Calculated properties

r2SCAN meta-GGA gives Mg<sub>2</sub>Pd<sub>3</sub>In [P-3m1, No. 164] a width of the photon-energy range with hyperbolic dispersion of 0.00 eV and a mean imaginary part of the interband dielectric function from 800 to 2500 nm of 14. r2SCAN meta-GGA predicts that Hf2Ni7 [C2/m] has a width of the photon-energy range with hyperbolic dispersion of 0.00 eV and a mean imaginary part of the interband dielectric function from 800 to 2500 nm of 51. r2SCAN meta-GGA predicts that YScRu [I4mm, No. 107] has a width of the photon-energy range with hyperbolic dispersion of 0.15 eV and a mean imaginary part of the interband dielectric function from 800 to 2500 nm of 28. r2SCAN meta-GGA predicts that LaZnIn<sub>2</sub> [Cmcm, No. 63] has a width of the photon-energy range with hyperbolic dispersion of 0.00 eV and a mean imaginary part of the interband dielectric function from 800 to 2500 nm of 41. r2SCAN meta-GGA predicts that La3Ru2Cu4 [C2/m] has a width of the photon-energy range with hyperbolic dispersion of 0.00 eV and a mean imaginary part of the interband dielectric function from 800 to 2500 nm of 34. r2SCAN meta-GGA predicts that NbSn<sub>5</sub> [Pmma, No. 51] has a width of the photon-energy range with hyperbolic dispersion of 0.00 eV and a mean imaginary part of the interband dielectric function from 800 to 2500 nm of 46. r2SCAN meta-GGA gives YNi<sub>4</sub>Si [Cmmm, No. 65] a width of the photon-energy range with hyperbolic dispersion of 0.00 eV and a mean imaginary part of the interband dielectric function from 800 to 2500 nm of 48. r2SCAN meta-GGA predicts that Sc<sub>5</sub>GaS<sub>4</sub> [I4/m, No. 87] has a width of the photon-energy range with hyperbolic dispersion of 0.00 eV and a mean imaginary part of the interband dielectric function from 800 to 2500 nm of 16. r2SCAN meta-GGA predicts that YMgNi<sub>2</sub>Ga<sub>2</sub> [P-3m1, No. 164] has a width of the photon-energy range with hyperbolic dispersion of 0.00 eV and a mean imaginary part of the interband dielectric function from 800 to 2500 nm of 30. r2SCAN meta-GGA gives Y<sub>2</sub>NiAuAl<sub>4</sub> [Amm2, No. 38] a width of the photon-energy range with hyperbolic dispersion of 0.14 eV and a mean imaginary part of the interband dielectric function from 800 to 2500 nm of 21. r2SCAN meta-GGA predicts that Ba<sub>3</sub>Zn<sub>9</sub>Al<sub>2</sub> [Immm, No. 71] has a width of the photon-energy range with hyperbolic dispersion of 0.00 eV and a mean imaginary part of the interband dielectric function from 800 to 2500 nm of 47. r2SCAN meta-GGA predicts that SrCaPdGa [Amm2] has a width of the photon-energy range with hyperbolic dispersion of 0.00 eV and a mean imaginary part of the interband dielectric function from 800 to 2500 nm of 25. r2SCAN meta-GGA predicts that Sr2Pt2Al [C2/c] has a width of the photon-energy range with hyperbolic dispersion of 0.00 eV and a mean imaginary part of the interband dielectric function from 800 to 2500 nm of 37. r2SCAN meta-GGA predicts that LaPt2GaGe [P4/nmm] has a width of the photon-energy range with hyperbolic dispersion of 0.00 eV and a mean imaginary part of the interband dielectric function from 800 to 2500 nm of 36. r2SCAN meta-GGA predicts that La2RhIrGe4 [Amm2] has a width of the photon-energy range with hyperbolic dispersion of 0.00 eV and a mean imaginary part of the interband dielectric function from 800 to 2500 nm of 23. r2SCAN meta-GGA predicts that Y<sub>2</sub>NiZn<sub>16</sub> [R3m, No. 160] has a width of the photon-energy range with hyperbolic dispersion of 0.00 eV and a mean imaginary part of the interband dielectric function from 800 to 2500 nm of 50. r2SCAN meta-GGA gives Y<sub>2</sub>MgPt<sub>3</sub>Ga<sub>4</sub> [P-4m2, No. 115] a width of the photon-energy range with hyperbolic dispersion of 0.00 eV and a mean imaginary part of the interband dielectric function from 800 to 2500 nm of 39. r2SCAN meta-GGA predicts that Ca<sub>2</sub>IrCu<sub>3</sub>Ge<sub>4</sub> [P-4m2, No. 115] has a width of the photon-energy range with hyperbolic dispersion of 0.00 eV and a mean imaginary part of the interband dielectric function from 800 to 2500 nm of 35. r2SCAN meta-GGA predicts that Mg<sub>2</sub>CuIn [P6<sub>3</sub>/mmc, No. 194] has a width of the photon-energy range with hyperbolic dispersion of 0.07 eV and a mean imaginary part of the interband dielectric function from 800 to 2500 nm of 25. r2SCAN meta-GGA predicts that SrMg<sub>11</sub>Pd [C2/m, No. 12] has a width of the photon-energy range with hyperbolic dispersion of 0.00 eV and a mean imaginary part of the interband dielectric function from 800 to 2500 nm of 49. r2SCAN meta-GGA predicts that NiAgZn4 [C2/m] has a width of the photon-energy range with hyperbolic dispersion of 0.00 eV and a mean imaginary part of the interband dielectric function from 800 to 2500 nm of 30. r2SCAN meta-GGA predicts that Y2Cu3Ga [Imm2] has a width of the photon-energy range with hyperbolic dispersion of 0.00 eV and a mean imaginary part of the interband dielectric function from 800 to 2500 nm of 42. r2SCAN meta-GGA gives Pt3In2Sb [Cmcm] a width of the photon-energy range with hyperbolic dispersion of 0.00 eV and a mean imaginary part of the interband dielectric function from 800 to 2500 nm of 35. r2SCAN meta-GGA gives InSn<sub>3</sub> [Immm, No. 71] a width of the photon-energy range with hyperbolic dispersion of 0.00 eV and a mean imaginary part of the interband dielectric function from 800 to 2500 nm of 47.